DFT results

Within r2SCAN+U+rVV10, Mn(SO4)2 (C2/m) is found to have a highest lattice vibrational frequency of 1381 cm-1 and a highest long-wavelength LO phonon frequency ω_LO of 1380 cm-1.
ScTaNi4Al2 (P4/mmm) was studied in DFT-r2SCAN (remark: metallic, and in good metals electrons carry most of the heat), where its Pugh's ratio B/G equals 2.55, its P-wave velocity V_P equals 5.64 km s⁻¹, its shear wave velocity equals 2.86 km s⁻¹, its mean acoustic wave velocity equals 3.21 km s⁻¹, its θ_Debye equals 402 K and its minimal lattice thermal conductivity (k_min) equals 1.1 W/(m·K).
Within DFT-r2SCAN, antiperovskite Mn3CuN is found to have an electric field gradient V_zz at Mn of -5.70 ×10²¹ V/m², a Mn-site field-gradient asymmetry parameter of 0.00, a magnitude of the Mn quadrupole coupling constant of 45.5 MHz, a highest ν_NQR(Mn) of 13.6 MHz, an electric field gradient V_zz at Cu of 0.00 ×10²¹ V/m² and an electric field gradient V_zz at N of 0.00 ×10²¹ V/m².
ScMo2B2 (P4/mbm) was studied in DFT-r2SCAN, where its nearest-neighbour B–B distance equals 1.83 Å, its minimum Mo–B interatomic distance equals 2.36 Å and its minimum Sc–B interatomic distance equals 2.49 Å.
La2MnCdAs2O2 (P-4m2) was studied in DFT-r2SCAN, where its electron effective mass in the ab plane equals 0.44 m_0 and its m_e* along c equals 9.3 m_0.
Ag4BiSb (F-43m) was studied in DFT-r2SCAN, where its average volume of silver atoms by Bader partitioning equals 18.6 Å3, its average volume of bismuth atoms by Bader partitioning equals 26.3 Å3 and its average volume of antimony atoms by Bader partitioning equals 26.9 Å3.
Within DFT-r2SCAN, NaCd2OsO6 (P21/c) is found to have a minimum Os–O interatomic distance of 1.84 Å, a minimum Cd–O interatomic distance of 2.21 Å and a minimum Na–O interatomic distance of 2.26 Å.
Within HSE06+SOC, the SiGe (Ge fraction 0.875)–Ge heterointerface, (001) orientation, at the in-plane lattice constant of Ge0.90625Sn0.09375 is found to have an electron barrier from Si0.125Ge0.875 into Ge of -0.055 eV, a hole barrier from Si0.125Ge0.875 into Ge of -0.066 eV, a theoretical E_g(Si0.125Ge0.875) of 0.627 eV and a theoretical E_g(Ge) of 0.506 eV.
Within DFT-r2SCAN, Rb4HfO4 (P-1) is found to have a theoretical band gap of 3.2 eV.
The 119Sn Mössbauer spectrum of LaMgSnBi (Pmmm) was studied in r2SCAN+rVV10, where its δ(Sn) relative to CaSnO3 or SnO2 equals 2.38 mm/s, its Sn quadrupole splitting equals -1.82 mm/s, its electric field gradient V_zz at Sn equals 19.4 ×10²¹ V/m² and its Sn-site field-gradient asymmetry parameter equals 0.92.
Within HSE06+SOC, p-type conduction in monoclinic K3YF6 (remark: The holes are so heavy that they may hop rather than move in bands, which the calculation assumes) is found to have a S (900 K, doping 1e+18 cm⁻³) of 914 μV/K, a S (900 K, doping 1e+19 cm⁻³) of 716 μV/K, a S (900 K, doping 1e+20 cm⁻³) of 517 μV/K and a S (900 K, doping 1e+21 cm⁻³) of 320 μV/K.
Within DFT-PBEsol, the (001) surface of SnGe2 (Imma) (H-capped slab of thickness 9.0 Å) is found to have a CBM depth below vacuum of 4.0 eV.
La2Pd6P (R-3m) was studied in DFT-r2SCAN, where its interband imaginary permittivity ε″ at 0.5 eV equals 54, its interband imaginary permittivity ε″ at 0.75 eV equals 35, its interband imaginary permittivity ε″ at 1 eV equals 16, its interband imaginary permittivity ε″ at 1.25 eV equals 12, its interband imaginary permittivity ε″ at 1.5 eV equals 15 and its interband imaginary permittivity ε″ at 2 eV equals 14.
P-type conduction in SrCaSb (I4/mmm) was studied in HSE06+SOC, where its peak relaxation-time-normalized power factor at 300 K equals 13 ×10¹⁰ W/(m K² s), its peak relaxation-time-normalized power factor at 600 K equals 17 ×10¹⁰ W/(m K² s) and its peak relaxation-time-normalized power factor at 900 K equals 19 ×10¹⁰ W/(m K² s).
CaIn2SiO6 (Cc) (at p = 2 GPa) was studied in DFT-PBEsol (remark: doubtful), where its hole conductivity effective mass (directional harmonic mean) equals 2.345 m_0.
melt-quenched amorphous Al2O3–B2O3–TiO2 (37.9 mol% Al2O3, 23.4 mol% B2O3, 38.7 mol% TiO2) was studied in DFT-r2SCAN (remark: a learned potential made the glass), where its ε(0) equals 9.559.
Within DFT-HSE06, Cs2HfMo3O12 (C2/c) is found to have a theoretical band gap of 5.3 eV.
Within r2SCAN+U shifted to the HSE06 gap, Ag2FeInO4 (P-3m1) is found to have a static index of refraction (electronic only) of 2.31, an ion-clamped dielectric constant of 5.36, a 589 nm refractive index of 2.47, a long-wavelength birefringence of 0.110, a birefringence value (Δn) at λ = 589 nm of 0.163 and a direct absorption onset at α = 1 μm⁻¹ of 2.69 eV.
RuCu7 (Fm-3m) was studied in DFT-r2SCAN, where its density of states within about 0.2 eV of the Fermi energy equals 0.614 states/eV per atom.
C8H6Br3NO (Pca21) was studied in r2SCAN+rVV10, where its theoretical band gap equals 3.1 eV.
TiCrGe (P-62m) was studied in DFT-r2SCAN, where its Drude plasma frequency equals 3.04 eV, its root-mean-square Fermi velocity equals 3.52 ×10⁵ m/s, its product of resistivity and mean free path equals 20.3 ×10⁻¹⁶ Ω m², its min. plasma freq. equals 1.29 eV, its highest plasma frequency ω_p in any direction equals 4.94 eV and its resistivity × MFP along the best axis equals 8.19 ×10⁻¹⁶ Ω m².
ScRe2 (P63/mmc) was studied in DFT-r2SCAN, where its electronic density of states N(E_F) with SO coupling equals 0.64 per eV per atom.
Within r2SCAN+rVV10, Ba3Zn2As2P2 (C2/m) is found to have a mean net atomic charge of Ba from Bader analysis of 1.31 e, a mean net atomic charge of Zn from Bader analysis of 0.48 e, a mean net atomic charge of As from Bader analysis of -1.09 e and a mean net atomic charge of P from Bader analysis of -1.37 e.
C2H7O2N3 (P-1) was studied in r2SCAN+rVV10, where its second-order elastic constant C44 equals 11.9 GPa, its second-order elastic constant C55 equals 11.8 GPa, its second-order elastic constant C66 equals 19.4 GPa, its second-order elastic constant C14 equals -1.1 GPa, its second-order elastic constant C15 equals 0.3 GPa and its second-order elastic constant C16 equals 4.0 GPa.